Calculated properties

At the PET-OMat-S (machine-learned potential) level, ZrNi<sub>3</sub> in Fmmm shows a cell volume V of 210.3 Å³ and a number of formula units Z of 4. At the SevenNet-l3i5 (machine-learned potential) level, BaTi2SnO6 in Fm-3m shows a cell volume V (40 atoms) of 509.1 Å³. At the DFT (PBE) level, LaRh<sub>2</sub>Zn<sub>2</sub> in I4/mmm shows a cell volume V of 189.0 Å³ and a number of formula units Z of 2. According to r2SCAN meta-GGA, TaZrV<sub>2</sub>Si<sub>4</sub> in Pmm2 has a cell volume V (8 atoms) of 120.5 Å³. At the PET-MAD-S 1.6 (machine-learned potential) level, Ba<sub>2</sub>PbF<sub>6</sub> in Immm shows a cell volume V (18 atoms) of 341.8 Å³. At the rVV10 level, MoTaSeTe<sub>3</sub> in P3m1 shows a cell volume V (12 atoms) of 313.3 Å³. According to r2SCAN meta-GGA, Bi<sub>3</sub>Pt<sub>3</sub>O<sub>11</sub> in Pn-3 has a cell volume V (Z = 4) of 833.0 Å³. According to r²SCAN+rVV10, TiSn2O4 in Pbam has a cell volume V (28 atoms) of 424.2 Å³. According to r2SCAN meta-GGA, HfZrCo4B4 in P4/mmm has a cell volume V (10 atoms) of 101.1 Å³. At the PBE+U level, Cu<sub>2</sub>AlGaO<sub>4</sub> in P-3m1 shows a cell volume V of 86.37 Å³ and a number of formula units Z of 1. According to r2SCAN meta-GGA, Ga<sub>5</sub>N<sub>2</sub>PBi<sub>2</sub> in R3m has a cell volume V (hexagonal axes, 30 atoms) of 601.0 Å³ and a volume per atom of 20.03 Å³. According to r²SCAN+rVV10, CsGeH3 in Cm has a cell volume V of 222.5 Å³ and a number of formula units Z of 2.